Simulation summary

crystal, symmetry, functional, result
lithium hexafluorohafnate, No. 162, r²SCAN, lattice dilation term of the bandgap temperature coefficient at 300 K -0.06 meV/K; band gap shift due to zero-point lattice expansion -9 meV; ΔEg(300 K) from thermal expansion (incl. zero-point) -20 meV
orthorhombic strontium hafnate, No. 62, r²SCAN, temperature derivative of the energy gap at 300 K -0.68 meV/K; band gap ZPR -644 meV; Eg(300 K) − Eg(static lattice) -760 meV; ΔEg (0 K → 300 K) -116 meV; mean optical dielectric constant 4.10
gallium phosphide, -, r²SCAN, (∂Eg/∂T)_V at 300 K -0.34 meV/K; electron-phonon zero-point renormalization of the band gap (fixed lattice) -68 meV; explicit electron-phonon contribution to the Eg shift at 300 K (zero-point plus thermal) -134 meV
CZTS, No. 82, r²SCAN, lattice dilation term of the bandgap temperature coefficient at 300 K -0.08 meV/K; band gap shift due to zero-point lattice expansion -20 meV; ΔEg(300 K) from thermal expansion (incl. zero-point) -32 meV
rock-salt strontium oxide, -, r²SCAN, (∂Eg/∂T)_V at 300 K -0.39 meV/K; electron-phonon zero-point renormalization of the band gap (fixed lattice) -355 meV; explicit electron-phonon contribution to the Eg shift at 300 K (zero-point plus thermal) -402 meV
CuMg₂GaSe₄, No. 121, r²SCAN, lattice dilation term of the bandgap temperature coefficient at 300 K -0.10 meV/K; band gap shift due to zero-point lattice expansion -23 meV; ΔEg(300 K) from thermal expansion (incl. zero-point) -38 meV